TlFe2S2 (011) [No. 63], top layer S, then S and Tl2Fe4, from the bulk band edges | r2SCAN | surface ionisation energy: 4.06 eV
SrNi2Si3 [No. 63] | r2SCAN | stiffness matrix element C11: 227 GPa | stiffness matrix element C12: 72.7 GPa | stiffness matrix element C13: 59.8 GPa | stiffness matrix element C22: 217 GPa | stiffness matrix element C23: 88.1 GPa | stiffness matrix element C33: 222 GPa
V6ZnAl [No. 38] | r2SCAN | stiffness matrix element C44: 86.2 GPa | stiffness matrix element C55: 49.6 GPa | stiffness matrix element C66: 73.4 GPa
I-42d CuGaSe2(110) on Fd-3m Si(110) | r2SCAN+rVV10 with HSE06 band edges (remark: this method missed its lab check) | ΔE_c (film relative to the substrate): -0.10 eV
BaPd5Au7 [No. 44] | r2SCAN | lightness (L*): 77 | a* value: 2 | yellowness (b*): 4 | C*: 5
Li4Ba2TlBi3 [No. 115] | r2SCAN+rVV10 | site-resolved magnetic moment (Ba): 0.03 μB | site-resolved magnetic moment (Tl): 0.09 μB
BaNb2O3(PO4)2 (10-14) [No. 167], top layer O, then O, O and Nb | r2SCAN | surface formation energy: 1.09 J/m²
Zr3VFe4 [P4/mmm] | r2SCAN | interband contribution to ε_2 at 3 eV: 17 | interband contribution to ε_2 at 5 eV: 11
C7H7NO2 [No. 4] | r2SCAN+rVV10 shifted to the HSE06 gap | direct absorption edge (α = 1 μm⁻¹): 4.99 eV | calculated absorption onset relative to the band gap: 0.16 eV | direct absorption edge (α = 10 μm⁻¹): 5.14 eV | direct-transition absorption coefficient α(589 nm): 0.00 per μm | photovoltaic efficiency limit of a 0.5 μm film from direct optical transitions: 0.0 %
C4H14MgN2O10P2 [P21] | r2SCAN+rVV10 | electron effective mass m_e* along the b direction: 18 m₀ | effective mass of electrons normal to the (100) plane: 26 m₀
AgZn2AlSe4 [No. 121], vacant silver site (VAg) | r2SCAN with HSE06 band edges (remark: further charges may be stable) | full width at half maximum of the emission band at 300 K for electron capture at charge 0: 0.35 eV
SrLa2YCo [No. 123] | r2SCAN | Co quadrupolar coupling constant C_Q (absolute value): 73.2 MHz | highest zero-field quadrupole resonance frequency of the Co nuclei: 15.7 MHz